| crystal | space group | method | ΔHf [eV/atom] |
|---|---|---|---|
| Nb₂MnRh₃ | Cmmm, No. 65 | DFT-r2SCAN | -0.4 |